DFT results

formula & space group & case & theory & remark & result \\
\hline
MnIn$_2$F$_6$ & P-1 & - & r²SCAN+U & - & calculated smallest valence-to-conduction band separation at the same k-point 2.90 eV \\
ScSiTe3 & P-31m & interstitial H & DD-RSH-CAM & - & charge-state transition level (−/+) referenced to the VBM 0.82 eV; charge-state transition level (−/+) under the CBM 0.56 eV \\
CuHfF$_6$ & C2/m & - & r²SCAN & - & E$_f$ -3.19 eV/atom \\
Mn5Pd6Al & Immm & - & r²SCAN & - & NN Pd–Al separation 2.63 angstrom; NN Mn–Pd separation 2.67 angstrom \\
LaMg$_2$H$_7$ & P4$_1$2$_1$2 & - & r²SCAN & - & single-crystal elastic constant C11 129 GPa; single-crystal elastic constant C12 44.3 GPa; single-crystal elastic constant C13 35.1 GPa; single-crystal elastic constant C33 121 GPa; single-crystal elastic constant C44 44.6 GPa; single-crystal elastic constant C66 65.5 GPa \\
Ra$_2$MgTeO$_6$ & Fm-3m & - & r²SCAN & - & m$_e$* (DOS) 0.34 m0; effective conduction band density of states (300 K) 4.9e+18 per cm³; energy separation to the next conduction band 3.67 eV; m$_h$ 2.5 m0; hole DOS mass m$_{dh}$ 11 m0; N$_v$ at room temperature 8.7e+20 per cm³ \\
calcium pyroantimonate (Ca$_2$Sb$_2$O$_7$) & Fd-3m & - & r²SCAN & - & calculated smallest valence-to-conduction band separation at the same k-point 0.52 eV \\
ZnGeAsP & Cc & Al-for-Zn substitution (Al$_\text{Zn}$), defect formation energy minimized over growth conditions & r²SCAN with HSE06 band edges & - & formation energy (E$_F$ = E$_g$/2) 0.59 eV \\
Mn$_2$O$_3$F & Imma & - & r²SCAN+U & - & electron band mass 0.61 m0 \\
LiPbTiF6 & Cc & - & r²SCAN+U shifted to the HSE06 gap & - & long-wavelength refractive index 1.59; electronic dielectric constant 2.54; n at 589 nm 1.61; static electronic birefringence 0.013; Δn(589 nm) 0.014; Abbe no. 44 \\
HgZnS2 & P-4m2 & - & HSE06+SOC & - & a-axis Seebeck coefficient α$_a$ (undoped, T = 900 K) -555 μV K⁻¹; Seebeck coefficient S$_c$ of the undoped material at 900 K -548 μV K⁻¹ \\
scheelite-type strontium molybdate & I4$_1$/a & H at an interstitial site (H$_\text{i}$) & DD-RSH-CAM & - & charge-state transition level (0/+) referenced to the VBM 4.72 eV; charge-state transition level (0/+) under the CBM 2.30 eV; charge-state transition level (−/0) referenced to the VBM 6.51 eV; charge-state transition level (−/0) under the CBM 0.51 eV \\
Eu$_2$Rh$_5$B$_4$ & Fmmm & - & r²SCAN & - & V$_{zz}$ at the Eu nucleus -17.0 ×10²¹ V/m²; asymmetry parameter of the electric field gradient at Eu 0.90; magnitude of e²qQ/h at the Eu site 371 MHz; highest ν$_{NQR}$(Eu) 99.9 MHz; V$_{zz}$ at the B nucleus 0.66 ×10²¹ V/m²; asymmetry parameter of the electric field gradient at B 0.72 \\
Na$_2$AuBi & Cmcm & (310)-oriented surface, top layer Bi, then Na & r²SCAN+rVV10 & - & directionally averaged tensile surface stress -0.1 N/m \\
α-quartz silica & - & diffusion of interstitial Cr, +2 charge state, unpaired electrons: 4 & RPA+ on r²SCAN's orbitals & this method missed its lab check & migration energy along the [0 0 1] direction 0.44 eV \\
P4/mmm TiAlN2(001) [rock salt (100)] on Im-3m Mo(100) & - & - & r²SCAN+rVV10 & - & ideal work of separation 3.92 J m⁻²; shortest nearest-neighbour distance across the interface 2.33 angstrom; ΔΦ (TiAlN$_2$ relative to Mo) -2.28 eV \\
La$_2$Pd$_3$AgSi$_4$ & P-4m2 & - & r²SCAN & - & DOS(E$_F$) 0.39 per eV per atom \\
C$_{10}$H$_{21}$Br$_2$N$_3$ & P2$_1$ & - & r²SCAN+rVV10 shifted to the HSE06 gap & - & n(589 nm) at 42° from c 1.64; n$_b$(589 nm) 1.65; refractive index for 589 nm light polarised at an angle of 46° to the a-axis 1.71 \\
SnTeSe$_4$ & P2/m & CB electrons & r²SCAN+SOC & The undoped crystal's own electrons and holes change the coefficient by 10 μV/K or more up to 10¹⁹ per cm³ at 300 K, up to 10²⁰ at 600 K and up to 10²⁰ at 900 K, and the second set's often at heavier doping and lower temperature too. Those values, of which some even have their sign reversed, hang on the overlap, and on giving electrons and holes the same relaxation time. r2SCAN can close a real gap. HSE06 gives these bands a gap of 0.22 eV & S at carrier concentration 1e+18 cm⁻³ and T = 300 K 48 μV K⁻¹; S at carrier concentration 1e+19 cm⁻³ and T = 300 K 20 μV K⁻¹; S at carrier concentration 1e+20 cm⁻³ and T = 300 K -52 μV K⁻¹ \\
Y$_3$LuO$_8$ & Cm & - & HSE06 & - & calculated bandgap 5.83 eV \\
Mg$_4$Ir$_2$InGe & P-6m2 & - & r²SCAN & - & wavelength of the reflectance dip 740 nm; reflectance R(λ$_{dip}$) 49 % \\
BaPu$_2$Cl$_8$ & Cm & - & r²SCAN+U & - & modulus of the Pu atomic spin moment with SO coupling 4.61 μ_B; net spin moment with SOC 9.70 μB per formula unit \\
Pd3B & P6322 & - & r²SCAN & - & magnetic moment 0.00 Bohr magnetons per atom \\
ordered Cd$_{0.8}$Zn$_{0.2}$S & R3m & S self-interstitial (S$_\text{i}$) & r²SCAN with HSE06 band edges & - & zero-phonon transition energy for electron capture by the q = +1 defect 1.61 eV; structural relaxation energy after a defect of charge +1 captures an electron 0.37 eV; average phonon energy for electron capture in charge state +1 40 meV; classical electron capture barrier for charge state +1 1.02 eV; PL peak position for radiative electron capture by the +1 charge state 1.23 eV; emission FWHM at room temperature for electron capture in charge state +1 0.36 eV \\